Compound, Symmetry, Method, Remark, E_f [eV/atom]
Hf2Ti3In3, Immm, DFT-r2SCAN, -, -0.23
Sm2Mn2Co15, R-3m, DFT-r2SCAN, -, -0.08
Co2Pd5Ni5, C2/m, DFT-HSE06, doubtful: it includes the strain energy of another functional's geometry, -0.22
Ca2Pt3Au3Al4, Cmmm, PET-OMAD-S (machine-learned potential), -, -0.77
Zr2Ni2Cu, Immm, DFT-r2SCAN, -, -0.35
Tl2Cu2US4, C2/m, DFT-r2SCAN, -, -0.92
V2Co9Ga, P4/mmm, DFT-r2SCAN, -, -0.03
Zr6N5, C2/m, DFT-r2SCAN, -, -1.80
HfSi2S6, P-31m, r2SCAN+rVV10, -, -1.01
Cu8Be, I4/mmm, DFT-r2SCAN, -, -0.02
Mg3CuZn2, Cmcm, DFT-r2SCAN, -, -0.06
VMoCoAgZnSi, P-1, DFT-r2SCAN, -, -0.22